We ran vdW-DF2 on tetragonal ZrAl3 and found that its unit-cell volume is 289.1 Å³ and its number of atoms in the cell is 16. We ran SevenNet-0 (machine-learned potential) on Sc4RuPd3 intermetallic (space group P4/mmm, #123) and found that its unit-cell volume (Z = 1) is 142.8 Å³. When AgLi2LaP2 (silver lithium lanthanum phosphide) (space group P-3m1, #164) is calculated with LDA, the unit-cell volume (6 atoms) is 101.4 Å³. When HgMoO4 (mercury molybdenum oxide) (space group C2/c, #15) is calculated with r2SCAN+U, the unit cell volume is 330.5 Å³ and the number of atoms in the cell is 24. We ran r2SCAN+rVV10 on Cs2SrI4 (space group I4/mmm) and found that its unit-cell volume is 621.7 Å³, its number of atoms in the cell is 14 and its volume per atom is 44.41 Å³. When Zr2CoAs2 (zirconium cobalt arsenide) (space group P63/mmc, #194) is calculated with SevenNet-l3i5 (machine-learned potential), the unit cell volume (Z = 2) is 176.9 Å³ and the volume per atom is 17.69 Å³. We ran r2SCAN+rVV10 on Na2Sn3O7 (sodium tin oxide) (space group P-1, #2) and found that its volume of the unit cell (24 atoms) is 333.1 Å³. When pyrochlore Ca2Sb2O7 is calculated with r2SCAN+rVV10, the volume of the conventional unit cell is 1098 Å³ and the number of formula units Z is 8. When AgCd2GaSe4 (silver cadmium gallium selenide) (space group I-42m, #121) is calculated with PBEsol, the volume of the unit cell is 418.6 Å³ and the number of formula units Z is 2. We ran PET-OMat-S (machine-learned potential) on CeLaFe2Ge2 (cerium lanthanum iron germanide) (space group P4mm, #99) and found that its unit cell volume is 120.9 Å³ and its number of formula units Z is 1. We ran PBEsol on Mg2SbAs3 (space group Cmc21) and found that its cell volume is 660.4 Å³ and its number of formula units Z is 4. We ran PET-OMAD-S (machine-learned potential) on Au2SnSb (gold tin antimonide) (space group R-3m, #166) and found that its unit-cell volume (hexagonal axes) is 269.8 Å³ and its number of atoms in the cell is 12. When Mn3Zn2Al intermetallic (space group P4/mmm, #123) is calculated with PET-OMat-S (machine-learned potential), the unit-cell volume (Z = 1) is 80.62 Å³. We ran PBE on HfZr2GeO8 (space group I-4, #82) and found that its volume of the conventional unit cell is 267.8 Å³ and its number of atoms in the cell is 24. We ran r2SCAN on Mn2InGa intermetallic (space group P4/mmm, #123) (remark: doubtful) and found that its cell volume is 65.46 Å³ and its number of atoms in the cell is 4. When Ca2CoO4 (space group P21/c) is calculated with r2SCAN+U, the conventional cell volume is 365.7 Å³, the number of formula units Z is 4 and the volume per atom is 13.06 Å³.